compound; symmetry; method; remark; result
NaK2I3; P-3m1, No. 164; optB88-vdW; -; "unit-cell volume 238.7 Å³; number of atoms in the cell 6; volume per atom 39.78 Å³"
Hf3Co3GeSi2; P-6, No. 174; DFT-PBEsol; -; "unit-cell volume 128.7 Å³; number of atoms in the cell 9; volume per atom 14.30 Å³"
CuSiO; C2, No. 5; DFT (r2SCAN); -; "unit-cell volume (Z = 52) 1994 Å³; volume per atom 12.78 Å³"
Mn2Fe3Al4; C2/m; DFT (r2SCAN); -; "unit-cell volume 231.7 Å³; number of atoms in the cell 18; volume per atom 12.87 Å³"
Cd2Sn2As2BiSb; C2, No. 5; DFT (r2SCAN); -; "unit-cell volume 515.1 Å³; number of atoms in the cell 16"
In2S3; Immm; r2SCAN+rVV10; -; "unit-cell volume 227.7 Å³; number of atoms in the cell 10"
KInSe2; I-42d, No. 122; vdW-DF3-opt1; doubtful: it relaxed to a cell whose proportions differ from the given one's by over 8%; "unit-cell volume (16 atoms) 500.1 Å³; volume per atom 31.26 Å³"
MnFeCo2As2; Pmc21, No. 26; MACE-MPA-0 (machine-learned potential); -; unit-cell volume (Z = 2) 155.3 Å³
SmRuSi; P4/nmm; DFT-PBE; -; unit-cell volume (6 atoms) 123.2 Å³
Sc3Co4Ge4; Immm; DFT (r2SCAN); -; "unit-cell volume 333.7 Å³; number of atoms in the cell 22"
MgB3N; Immm, No. 71; DFT (r2SCAN); -; "unit-cell volume 177.8 Å³; number of formula units Z 4"
Ag3BiSe4; Pc, No. 7; DFT (r2SCAN); -; "unit-cell volume (Z = 2) 450.2 Å³; volume per atom 28.14 Å³"